We ran TASK on GaTl₂LiF₆ [P3̄m1, trigonal] and found that its CBM effective mass is 0.64 m_e.
When Cu2TeF6 [R-3] is calculated with r²SCAN+D3(BJ), the CBM effective mass is 1.07 m_e.
When K2MgZnP2 [Ibam] is calculated with DFT (r2SCAN), the CBM effective mass is 0.37 m_e.
We ran DFT (r2SCAN) on FeFr₃H₆ [Fm3̄m, cubic] and found that its CBM effective mass is 0.66 m_e.
We ran DFT (r2SCAN) on Ba₅Zn₂B₄O₁₂F₂ [C2/c, monoclinic] and found that its CBM effective mass is 0.61 m_e.
When CsBSe3 [P21/c] is calculated with r²SCAN+rVV10, the CBM effective mass is 2.70 m_e.
We ran DFT (PBEsol) on Al₆GaNAs₆ [Cm, monoclinic] (fixed GaAl₆NP₆ cell) (remark: doubtful: the gap is so narrow that the bands may be inverted) and found that its CBM effective mass is 0.17 m_e.
When Nb₄Pb₂Sr₂BaO₁₅ [P3m1, trigonal] is calculated with DFT (r2SCAN) (remark: doubtful), the CBM effective mass is 0.90 m_e.